First-principles data

## columbite-type MgV$_{2}$O$_{6}$, (100) slab, top layer O, then V, from the bulk band edges
DFT (r2SCAN) results
surface electron affinity χ: 5.65 eV

## Y3P2S [Immm]
DFT (r2SCAN) results
Y 4d electron count per atom (filled states): 2.0
P 3p electron count per atom (filled states): 4.0
occupied P 3p band center relative to the Fermi level: -3.21 eV
S 3p electron count per atom (filled states): 4.7
occupied S 3p band center relative to the Fermi level: -5.01 eV

## ScPt$_{3}$ [P6$_{3}$/mmc]
DFT (r2SCAN) results
N(E$_{F}$): 0.73 per eV per atom

## B1 InAs, uniaxial strain ∥ [110]: -4.5%, transverse dimensions constant
HISS results
remark: doubtful
energy relative to the unstrained structure: 20.27 meV/atom

## alpha-Na$_{3}$PO$_{4}$
DFT (r2SCAN) results
average on-site force constant of Na: 59 N/m
average on-site force constant of P: 1020 N/m
average on-site force constant of O: 313 N/m

## Ba$_{2}$ZnSbP [P2$_{1}$/m]
r2SCAN+rVV10 results
electric field gradient (EFG) V$_{zz}$ at zinc nuclei: 11.4 ×10²¹ V/m²
EFG asymmetry parameter η at the Zn site: 0.58
modulus of the zinc nuclear quadrupole coupling e²Qq/h: 33.7 MHz
highest ν$_{NQR}$(Zn): 9.56 MHz
electric field gradient (EFG) V$_{zz}$ at antimony nuclei: 10.9 ×10²¹ V/m²
EFG asymmetry parameter η at the Sb site: 0.78

## Ga$_{3}$B$_{3}$As$_{4}$Bi$_{2}$ [P3m1]
TASK results
density of states within about 0.4 eV of the Fermi energy: 0.180 states/eV per atom

## ordered Rb$_{0.5}$K$_{0.5}$BBr$_{4}$ [R$\bar{3}$]
r2SCAN+rVV10 results
minimum B–Br interatomic distance: 2.01 Å
minimum K–Br interatomic distance: 3.31 Å
minimum Rb–Br interatomic distance: 3.55 Å

## SrSnS$_{3}$ [Pnma], vacant Sn site, at the defect's most favorable μ limit
r2SCAN with HSE06 band edges results
energy of defect formation with the Fermi level at the gap centre: 1.78 eV

## CsKScBiTe$_{4}$ [P2/m]
DFT (r2SCAN) results
ρ$_{calc}$: 5.241 g/cm³
avg. NN distance r$_{NN}$: 3.174 Å
a: 7.828 Å
unit cell dimension b: 4.448 Å
lattice parameter c: 8.887 Å
conventional unit-cell parameter β: 106.5 degrees

## Zr$_{6}$Bi$_{2}$P [P$\bar{6}$2m]
DFT (r2SCAN) results
N(E$_{F}$): 0.71 per eV per atom

## C12H36AlCl3O6S6 [R-3]
r2SCAN+rVV10 results
volume per atom: 10.2 A^3/atom

## La$_{3}$Au$_{3}$Bi$_{4}$ [I$\bar{4}$3d], electrons
HSE06+SOC results
peak τ-scaled power factor σS²/τ at room temperature: 14 ×10¹⁰ W/(m K² s)
peak τ-scaled power factor σS²/τ at 600 K: 36 ×10¹⁰ W/(m K² s)
peak τ-scaled power factor σS²/τ at 900 K: 50 ×10¹⁰ W/(m K² s)

## Si$_{19}$C$_{4}$ [P$\bar{4}$3n]
DFT (r2SCAN) results
net magnetization: 0.00 μB per atom

## Cu2RuO5 [P4mm]
r2SCAN+rVV10 results
elastic stiffness constant C$_{11}$: 184 GPa
elastic stiffness constant C$_{12}$: 54.2 GPa
elastic stiffness constant C$_{13}$: 4.3 GPa
elastic stiffness constant C$_{33}$: 17.7 GPa
elastic stiffness constant C$_{44}$: 0.4 GPa
elastic stiffness constant C$_{66}$: 41.2 GPa

## MgZn$_{2}$BeO$_{4}$ [I$\bar{4}$2m]
r2SCAN shifted to the HSE06 gap results
refractive index for 589 nm light polarised normal to the c axis: 1.82
refractive index at 589 nm for light polarized along c: 1.84

## Ca$_{2}$PtAu [P2$_{1}$/m], (010) slab, t$_{film}$ = 8.8 Å
MS0 results
remark: doubtful
density of states within about 0.2 eV of the Fermi energy: 0.399 states/eV per atom

## KLi$_{6}$BiO$_{6}$ [R$\bar{3}$m]
hybrid DFT (HSE06) results
high-frequency relative permittivity: 3.27
refraction index: 1.81
birefringence: 0.022
sub-gap reflectivity R: 0.083
electronic dipole polarizability: 15.2 Å³ per formula unit

## MnV(PO$_{4}$)$_{2}$ [P2$_{1}$/m]
r2SCAN+U results
elastic stiffness constant C$_{11}$: 125 GPa
elastic stiffness constant C$_{12}$: 2.8 GPa
elastic stiffness constant C$_{13}$: 55.7 GPa
elastic stiffness constant C$_{22}$: 105 GPa
elastic stiffness constant C$_{23}$: -0.1 GPa
elastic stiffness constant C$_{33}$: 149 GPa

## ScZr$_{6}$Rh$_{2}$ [C2/m]
DFT (r2SCAN) results
calculated band gap E$_{g}$: 0.00 eV

## AgHg$_{2}$BSe$_{4}$ [I$\bar{4}$]
hybrid DFT (HSE06) results
CBM effective mass: 0.07 m0

## Lu$_{5}$Y$_{3}$O$_{12}$ [I2$_{1}$2$_{1}$2$_{1}$], 600 K
DFT (r2SCAN) results
κ$_{L}$ ∥ a (within one 100 nm grain): 3.4 W m⁻¹ K⁻¹
κ$_{L}$ along b in a single 100 nm grain: 3.3 W m⁻¹ K⁻¹
c-axis lattice thermal conductivity of a single 100 nm grain: 3.2 W m⁻¹ K⁻¹

## MnRhAs$_{2}$ [Pmc2$_{1}$]
DFT (r2SCAN) results
elastic stiffness constant C$_{11}$: 142 GPa
elastic stiffness constant C$_{12}$: 56.2 GPa
elastic stiffness constant C$_{13}$: 59.8 GPa
elastic stiffness constant C$_{22}$: 151 GPa
elastic stiffness constant C$_{23}$: 75.7 GPa
elastic stiffness constant C$_{33}$: 158 GPa

## beta-Si$_{3}$N$_{4}$, defect pair of a B-for-Si substitution and a vacant N site
hybrid DFT (HSE06) results
remark: B_Si–v_N(-2) has rearranged away from the named sites
pair binding energy (positive = bound) for B$_{Si}$[1-] + Va$_{N}$[1-] ⇌ (B$_{Si}$–Va$_{N}$)[2-]: -0.67 eV